DFT results

According to r2SCAN+U, orthorhombic dilithium iron tetrachloride (Li2FeCl4) (space group Cmmm) has a unit cell volume of 272.6 Å³ and a number of formula units Z of 2. According to HISS, monoclinic Fe5Ni (space group P2/m) has a unit cell volume (Z = 1) of 76.89 Å³. At the r2SCAN-L level, cubic AlCuNbRu (space group F-43m) shows a cell volume V (16 atoms) of 232.8 Å³. At the r²SCAN level, hexagonal Al2FeSi (space group P63/mmc) shows a cell volume (8 atoms) of 105.0 Å³.